Calculated properties

When Cu6W5S10I6 in P1 is calculated with r2SCAN+rVV10, the cell volume (54 atoms) is 1214 Å³.
We ran DFT-PBEsol on Na6GeO in P-6m2 and found that its volume of the conventional unit cell is 178.1 Å³ and its number of atoms in the cell is 8.
When Zr3Cu4Ge2 in P-62m is calculated with DFT-r2SCAN, the conventional cell volume (Z = 1) is 142.3 Å³.
When Mg3Zn12SnSe16 in I-4m2 is calculated with r2SCANh, the unit cell volume (64 atoms) is 1549 Å³ and the volume per atom is 24.20 Å³.
We ran DFT-r2SCAN on Ca2Pd6ZnB in R-3m and found that its cell volume V (hexagonal axes, 30 atoms) is 529.2 Å³.
When Cu3Co9O16 in Cm is calculated with r2SCAN+U, the unit cell volume is 520.2 Å³, the number of atoms in the cell is 56 and the volume per atom is 9.290 Å³.
We ran DFT-r2SCAN on ScHf4Se8 in R-3m and found that its unit cell volume (hexagonal axes) is 923.1 Å³, its number of atoms in the cell is 39 and its volume per atom is 23.67 Å³.
We ran DFT-r2SCAN on CaCu4Zn2 in Pnma and found that its unit-cell volume is 413.8 Å³ and its number of atoms in the cell is 28.
We ran DFT (LDA) on beta-K3AlF6 and found that its cell volume V is 1404 Å³, its number of formula units Z is 10 and its volume per atom is 14.04 Å³.
We ran DFT-r2SCAN on CaCo3Cu5 in Amm2 and found that its cell volume V (108 atoms) is 1450 Å³.
We ran DFT-PBE on BaRh3Be2 in P6/mmm and found that its volume of the conventional unit cell is 93.54 Å³, its number of formula units Z is 1 and its volume per atom is 15.59 Å³.
We ran DFT-HSE06 on Na4UO5 in I4/m and found that its unit-cell volume is 264.5 Å³ and its number of atoms in the cell is 20.
When GaSe2 in P1 is calculated with DFT-r2SCAN, the conventional cell volume (Z = 2) is 155.8 Å³ and the volume per atom is 25.97 Å³.
When Tl2IBr in P4/mmm is calculated with r2SCAN+rVV10, the cell volume V is 134.6 Å³ and the number of formula units Z is 1.
When CsTaOI3Br in P1 is calculated with vdW-DF3-opt1, the conventional cell volume (7 atoms) is 225.7 Å³.
When Sr2WAlO6 in Fm-3m is calculated with DFT-HSE06, the unit cell volume is 460.7 Å³ and the number of formula units Z is 4.
We ran SG4 on PdSiP2 in Ima2 and found that its unit cell volume (Z = 8) is 562.0 Å³.
We ran DFT-r2SCAN on ScGa2N3 in Imm2 and found that its unit cell volume is 149.2 Å³, its number of atoms in the cell is 12 and its volume per atom is 12.43 Å³.
When Ca2Au3 in P-3m1 is calculated with DFT-HSE06, the conventional cell volume (5 atoms) is 128.9 Å³.
We ran DFT-r2SCAN on TaNb14Ga in P4/mmm and found that its unit cell volume (Z = 1) is 286.1 Å³ and its volume per atom is 17.88 Å³.
We ran DFT-PBEsol on Sr2PdPtSn6 in Amm2 and found that its volume of the conventional unit cell (20 atoms) is 514.7 Å³ and its volume per atom is 25.74 Å³.
We ran DFT-r2SCAN on orthorhombic Fe3B and found that its unit cell volume (Z = 4) is 158.6 Å³.
When SnGe2Te3 in P4/mmm is calculated with MACE-MPA-0 (machine-learned potential), the unit cell volume (12 atoms) is 347.7 Å³.
We ran DFT-PBEsol on Ta2Ti2GeSi in P4mm and found that its unit cell volume is 93.24 Å³, its number of atoms in the cell is 6 and its volume per atom is 15.54 Å³.
When Cs2LiIrO6 in Fm-3m is calculated with DFT-r2SCAN, the unit-cell volume (Z = 4) is 615.9 Å³ and the volume per atom is 15.40 Å³.
We ran r2SCAN+rVV10 on SbP2 in C2/m and found that its volume of the unit cell (12 atoms) is 287.3 Å³.
We ran SevenNet-0 (machine-learned potential) on ZrSiN2O in Cm and found that its volume of the unit cell (Z = 4) is 291.9 Å³.
We ran DFT-r2SCAN on PrMgGe in I4/mmm and found that its volume of the conventional unit cell is 293.8 Å³ and its number of atoms in the cell is 12.
When CoNi3 in P6_3/mmc is calculated with DFT-PBEsol, the unit cell volume is 83.30 Å³, the number of formula units Z is 2 and the volume per atom is 10.41 Å³.
When In5Al2GaN8 in Cm is calculated with r2SCAN+rVV10, the cell volume is 432.2 Å³ and the number of formula units Z is 2.
We ran PET-OMat-S (machine-learned potential) on MgHfPtZn in P4/nmm and found that its unit-cell volume (8 atoms) is 140.1 Å³ and its volume per atom is 17.51 Å³.
When Ta5MoN6 in P-6 is calculated with N12, the conventional cell volume is 131.9 Å³ and the number of atoms in the cell is 12.